Calculations on rhombohedral CaAg2Au4Al (R-3m) with r2SCAN meta-GGA yield a formation energy of -0.35 eV per atom.